Compound; Symmetry; Method; Result
monoclinic Ge9As2Te9; #8; PBEsol; D_calc 6.33 g/cm^3
tetragonal Ba2ScNbO6; #123; r2SCAN; calculated direct gap E_g^dir 1.08 eV
tetragonal K12Ti2SiS12; #114; LDA; V/N 27.0 Å³/atom
6H-barium germanate; #194; HSE06; calculated E_g 2.53 eV